Formula & Symmetry & Functional & Result \\
\hline
Cs2KP & F-43m & r2SCAN & cell volume V (16 atoms) 603.8 Å³ \\
LaRhIr2Ga2 & Cmmm & r2SCAN & cell volume V 211.6 Å³; number of formula units Z 2; volume per atom 17.63 Å³ \\
SrCaSCl$_{2}$ & #10 & PET-OMat-S+D3(BJ) (machine-learned potential) & cell volume V (Z = 2) 271.8 Å³ \\
Ti$_{6}$CuRhPt$_{4}$ & #69 & PET-OMAD-S (machine-learned potential) & cell volume V (Z = 4) 703.4 Å³; volume per atom 14.65 Å³ \\
TaTe$_{2}$Se$_{2}$ & #28 & PBEsol & cell volume V (10 atoms) 253.9 Å³ \\
La$_{2}$Pt$_{2}$Mg & #127 & LDA & cell volume V (10 atoms) 232.2 Å³ \\
Cs$_{3}$Te$_{2}$S & #189 & r2SCAN+rVV10 & cell volume V 570.7 Å³; number of atoms in the cell 12 \\
Si$_{2}$Te & #63 & r2SCAN+D4 & cell volume V 312.5 Å³; number of formula units Z 4 \\
ReIr$_{3}$ & #148 & r2SCAN & cell volume V (hexagonal axes) 513.4 Å³; number of formula units Z 9; volume per atom 14.26 Å³ \\
Cs2NaYBi2 & Ibam & r2SCAN+rVV10 & cell volume V 1032 Å³; number of formula units Z 4 \\
Ge2Te3 & C2/c & r2SCAN & cell volume V (Z = 8) 1449 Å³; volume per atom 36.23 Å³ \\
NaRuO$_{3}$ & #62 & r2SCAN & cell volume V (20 atoms) 212.6 Å³ \\